First-principles data

formula; symmetry; case; functional; result
orthorhombic NdRhO3(001)/tetragonal ZnSnP2(110); -; -; r2SCAN+rVV10; "work of separation 1.96 J/m²; shortest distance across 2.04 Å; interface dipole -0.79 eV"
ordered In0.5Ga0.5P0.25As0.75; R3m; at 2 GPa; PET-OMAD-S (machine-learned potential); lowest optical phonon at the zone centre (negative if imaginary) 33.83 cm⁻¹
CrTiGe; P-62m; -; r2SCAN meta-GGA; "log moment slope with log volume 1.84; hydrostatic bulk modulus 120 GPa"
V2TlCs3O8; P-3m1; -; r2SCAN meta-GGA; "electrons per atom (filled shells, Cs 5p) 5.9; band centre from the valence band top (filled shells, Cs 5p) -6.26 eV; electrons per atom (filled shells, Tl 6s) 0.7; band centre from the valence band top (filled shells, Tl 6s) -5.47 eV; electrons per atom (filled shells, Tl 6p) 0.7; band centre from the valence band top (filled shells, Tl 6p) -3.39 eV"